{"formula": "EuHfO3Cl", "sg": "C2/m", "xc": "r²SCAN", "electron mass (along b) [m_e]": 3.6, "electron mass (at 13° from a) [m_e]": 14, "electron mass (at 13° from the normal to the ab plane) [m_e]": 28}
{"formula": "Ag2SnTe2", "sg": "Pm", "xc": "r2SCAN+rVV10", "electron density of states mass [m_e]": 0.79, "effective density of conduction states at 300 K [per cm³]": 1.8e+19, "distance to the next conduction band [eV]": 1.29, "hole mass [m_e]": 0.34, "hole density of states mass [m_e]": 1.4, "effective density of valence states at 300 K [per cm³]": 4.1e+19}
{"formula": "RuPdSi4", "sg": "R-3m", "xc": "r2SCAN+rVV10", "remark": "doubtful: it includes the strain energy of another functional's geometry", "energy of formation [eV/atom]": -0.25}
{"formula": "alpha-Ga2O3", "sg": "R-3c", "case": "N on O's site", "xc": "HSE06", "zero phonon line (electron capture at charge 0) [eV]": 2.41, "relaxation energy (electron capture at charge 0) [eV]": 1.37, "mean phonon energy (electron capture at charge 0) [meV]": 57, "lower bound on the Huang Rhys factor (electron capture at charge 0)": 23.9, "classical barrier to nonradiative capture (electron capture at charge 0) [eV]": 0.20, "emission peak if radiative (electron capture at charge 0) [eV]": 1.04}